[r²SCAN+U] Ni5V(PO4)6 in R3: volume of the unit cell (hexagonal axes) = 1265 Å³, number of atoms in the cell = 108